DFT results

## Tl3AsSe3 (R3m), on the r2SCAN+rVV10 structure
r²SCAN+rVV10 with independent particles and HSE06's gap, where absorption reaches 1 per μm results
computed optical bandgap: 1.30 eV
experimental value: band gap = 1.3 eV